Within r2SCAN, Tl2Pd3S4 in Fmmm, #69 is found to have a total spin moment of 0.00 μB/formula unit.

HfFe5 in F-43m, #216 was studied in PBEsol+SOC, where its total spin moment equals 10.70 μB/formula unit.

Within r2SCAN, CrSi2-type WAl2 in P6222, #180 is found to have a total spin moment of 0.00 μB/formula unit.

Fe11Co3Au2 in Pm-3m was studied in r2SCAN, where its total spin moment equals 37.08 μB/formula unit.

Within HSE03, HfCrCN in P3m1, #156 (remark: not the ground state) is found to have a total spin moment of 2.74 μB/formula unit.

Ba2CaMnSe4 in Cmc21, #36 was studied in r2SCAN, where its total spin moment equals 0.00 μB/formula unit.

Fr2SbH in I4mm, #107 was studied in r2SCAN+rVV10, where its total spin moment equals 0.00 μB/formula unit.

MnPt3Ga2 in P-3m1, #164 was studied in PBEsol (remark: not the ground state), where its total spin moment equals 3.83 μB/formula unit.